Simulation summary

In4N2PAs (Pm) / r²SCAN / average volume per atom 21 A^3/atom